Calculated properties

r2SCAN+rVV10 gives Bi₃AlO₆ (space group No. 146) a mean atomic volume of 13.9 Å³ per atom.

DFT-r2SCAN gives Lu₃O₄I (space group No. 123) a mean atomic volume of 17.0 Å³ per atom.